Computed values

Calculations on Li2U4W4O25 (#15) with r2SCAN shifted to the HSE06 gap yield an onset of direct absorption at 1 per μm of 4.00 eV, a theoretical onset above band gap of 0.12 eV, an onset of direct absorption at 10 per μm of 4.33 eV, a direct absorption at 589 nm of 0.00 per μm and an efficiency of an ideal solar cell 0.5 μm thick by direct absorption of 0.0 %. Calculations on K3AgO2 (#72) with r2SCAN shifted to the HSE06 gap yield an onset of direct absorption at 1 per μm of 3.80 eV, a theoretical onset above band gap of 0.69 eV, an onset of direct absorption at 10 per μm of 4.34 eV, a direct absorption at 589 nm of 0.00 per μm and an efficiency of an ideal solar cell 0.5 μm thick by direct absorption of 0.7 %. Calculations on Ba2La2NiTe2O12 (#148) with r2SCAN+U shifted to the HSE06 gap yield an onset of direct absorption at 1 per μm of 4.85 eV, a theoretical onset above band gap of 0.21 eV, an onset of direct absorption at 10 per μm of 5.31 eV, a direct absorption at 589 nm of 0.00 per μm and an efficiency of an ideal solar cell 0.5 μm thick by direct absorption of 0.0 %. Calculations on K2NbO2F3 (#62) with r2SCAN shifted to the HSE06 gap yield an onset of direct absorption at 1 per μm of 4.75 eV, a theoretical onset above band gap of 0.00 eV, an onset of direct absorption at 10 per μm of 5.00 eV, a direct absorption at 589 nm of 0.00 per μm and an efficiency of an ideal solar cell 0.5 μm thick by direct absorption of 0.0 %. With r2SCAN shifted to the HSE06 gap, we obtain for RaSr(O2)2 (#12) an onset of direct absorption at 1 per μm of 4.85 eV, a theoretical onset above band gap of 0.38 eV, an onset of direct absorption at 10 per μm of 5.23 eV, a direct absorption at 589 nm of 0.00 per μm and an efficiency of an ideal solar cell 0.5 μm thick by direct absorption of 0.0 %. With r2SCAN shifted to the HSE06 gap, we obtain for LuScO3 (#62) an onset of direct absorption at 1 per μm of 6.56 eV, a theoretical onset above band gap of 0.15 eV, an onset of direct absorption at 10 per μm of 6.70 eV, a direct absorption at 589 nm of 0.00 per μm and an efficiency of an ideal solar cell 0.5 μm thick by direct absorption of 0.0 %. With r2SCAN+rVV10 shifted to the HSE06 gap, we obtain for Cs2MgTiS4 (#70) an onset of direct absorption at 1 per μm of 3.63 eV, a theoretical onset above band gap of 0.34 eV, an onset of direct absorption at 10 per μm of 3.78 eV, a direct absorption at 589 nm of 0.00 per μm and an efficiency of an ideal solar cell 0.5 μm thick by direct absorption of 1.1 %. With r2SCAN+rVV10 shifted to the HSE06 gap, we obtain for Ba2GeS4 (#62) an onset of direct absorption at 1 per μm of 3.55 eV, a theoretical onset above band gap of 0.18 eV, an onset of direct absorption at 10 per μm of 4.30 eV, a direct absorption at 589 nm of 0.00 per μm and an efficiency of an ideal solar cell 0.5 μm thick by direct absorption of 1.1 %. With r2SCAN+U shifted to the HSE06 gap, we obtain for Ni3Mo2O8(SeO3) (#2) an onset of direct absorption at 1 per μm of 3.96 eV, a theoretical onset above band gap of 0.43 eV, an onset of direct absorption at 10 per μm of 4.32 eV, a direct absorption at 589 nm of 0.00 per μm and an efficiency of an ideal solar cell 0.5 μm thick by direct absorption of 0.1 %. Calculations on ThHTeI (#160) with r2SCAN+rVV10 shifted to the HSE06 gap yield an onset of direct absorption at 1 per μm of 2.77 eV, a theoretical onset above band gap of 0.21 eV, an onset of direct absorption at 10 per μm of 3.16 eV, a direct absorption at 589 nm of 0.00 per μm and an efficiency of an ideal solar cell 0.5 μm thick by direct absorption of 6.8 %. Calculations on KCaHoBr6 (#163) with r2SCAN+rVV10 shifted to the HSE06 gap (remark: 4f levels left out) yield an onset of direct absorption at 1 per μm of 5.88 eV, a theoretical onset above band gap of 0.08 eV, an onset of direct absorption at 10 per μm of 5.98 eV, a direct absorption at 589 nm of 0.00 per μm and an efficiency of an ideal solar cell 0.5 μm thick by direct absorption of 0.0 %. Calculations on SrAgP3O9 (P-1) with r2SCAN shifted to the HSE06 gap yield an onset of direct absorption at 1 per μm of 5.85 eV, a theoretical onset above band gap of 0.78 eV, an onset of direct absorption at 10 per μm of 7.83 eV, a direct absorption at 589 nm of 0.00 per μm and an efficiency of an ideal solar cell 0.5 μm thick by direct absorption of 0.0 %.